Calculated properties

Compound; Space group; Case; Theory; Result
α-BaZn₂As₂; Pnma, orthorhombic; -; HSE06 with spin–orbit coupling; Seebeck coefficient S (undoped, DOS scattering, 900 K) -176 μV/K
C1 O2 Pm3; C2/c, monoclinic; -; r²SCAN; "density ρ 8.04 g/cc; energy relative to competing phases -49 meV/atom; electronic density of states at the Fermi level N(EF) 0.20 per eV per atom"
rock salt CaTe; Fm3̄m, cubic; -; r2SCAN+rVV10; net spin moment 0.0 μ_B/atom
Ba1 S4 Sr3; P4/mmm, tetragonal; at 300 K; r2SCAN+rVV10; "wavenumber below which modes carry 50% of the heat in a polycrystal with 100 nm grains 74 cm-1; wavenumber below which modes carry 90% of the heat in a polycrystal with 100 nm grains 131 cm-1"